- Ag1 In14 Mg1 (P4/mmm): DFT (r2SCAN) resistivity times mean free path along worst axis 12.7 ×10⁻¹⁶ Ω m²
- Fe1 Ta6 W5 (Immm): DFT (r2SCAN) resistivity times mean free path along worst axis 13.9 ×10⁻¹⁶ Ω m²
- Pd4AuHgAs (P4/mmm): DFT (r2SCAN) resistivity times mean free path along worst axis 25.0 ×10⁻¹⁶ Ω m²
- Al1 Mn1 Ni1 Pd1 (I-4m2): DFT (r2SCAN) resistivity times mean free path along worst axis 12.5 ×10⁻¹⁶ Ω m², spin polarisation of current 55 %
- Co1 Fe2 Si1 (Pmmm): DFT (r2SCAN) resistivity times mean free path along worst axis 11.4 ×10⁻¹⁶ Ω m², spin polarisation of current 49 %
- Ca2MgPd3 (R-3m): DFT (r2SCAN) resistivity times mean free path along worst axis 19.2 ×10⁻¹⁶ Ω m²
- Mn12Rh4N (P2/m): DFT (r2SCAN) resistivity times mean free path along worst axis 23.4 ×10⁻¹⁶ Ω m², spin polarisation of current 9 %
- Ga1 Gd1 (Cmcm): DFT (r2SCAN) resistivity times mean free path along worst axis 29.2 ×10⁻¹⁶ Ω m², spin polarisation of current 26 %
- Ca2PtGaO6 (P21/c): DFT (r2SCAN) resistivity times mean free path along worst axis 34.3 ×10⁻¹⁶ Ω m²
- Y5Pt2Bi (I4/mcm): DFT (r2SCAN) resistivity times mean free path along worst axis 33.3 ×10⁻¹⁶ Ω m²
- Ag6 Pd6 Sr1 (Immm): DFT (r2SCAN) resistivity times mean free path along worst axis 20.4 ×10⁻¹⁶ Ω m²
- In1 O1 Y2 Zr1 (P4/mmm): DFT (r2SCAN) resistivity times mean free path along worst axis 20.5 ×10⁻¹⁶ Ω m²
- Ru2Ga13 (P-1): DFT (r2SCAN) resistivity times mean free path along worst axis 62.0 ×10⁻¹⁶ Ω m²
- La2IrPtZn4 (Amm2): DFT (r2SCAN) resistivity times mean free path along worst axis 26.9 ×10⁻¹⁶ Ω m²
- Au1 Ni1 P1 Sr1 (P4/nmm): DFT (r2SCAN) resistivity times mean free path along worst axis 79.3 ×10⁻¹⁶ Ω m²
- Ag1 C1 La2 Os1 (P4/mmm): DFT (r2SCAN) resistivity times mean free path along worst axis 19.3 ×10⁻¹⁶ Ω m²
- Fe1 Ge2 Ti6 (P-62m): DFT (r2SCAN) resistivity times mean free path along worst axis 29.0 ×10⁻¹⁶ Ω m²
- TiNi6In (P-6m2): DFT (r2SCAN) resistivity times mean free path along worst axis 29.8 ×10⁻¹⁶ Ω m²
- C1 Co2 P2 Sr2 (C2/m): DFT (r2SCAN) resistivity times mean free path along worst axis 56.1 ×10⁻¹⁶ Ω m²
- Ca3 Ni4 Si2 (C2/m): DFT (r2SCAN) resistivity times mean free path along worst axis 71.8 ×10⁻¹⁶ Ω m²
- Cu1 Ru4 Ti5 (P4/mmm): DFT (r2SCAN) resistivity times mean free path along worst axis 24.0 ×10⁻¹⁶ Ω m²
- VMo5 (Cmmm): DFT (r2SCAN) resistivity times mean free path along worst axis 8.18 ×10⁻¹⁶ Ω m²
- Ir1 Ru2 V1 (Ama2): DFT (r2SCAN) resistivity times mean free path along worst axis 12.1 ×10⁻¹⁶ Ω m², spin polarisation of current 16 %
- ScMgPt (Pnma): DFT (r2SCAN) resistivity times mean free path along worst axis 32.1 ×10⁻¹⁶ Ω m²